DFT results

We ran PBEsol on Rh2Cu3Ni3 (Pmmn, No. 59) (2 + 2 superlattice) and found that its mean distance from Cu to its 12 nearest neighbours is 2.560 Å.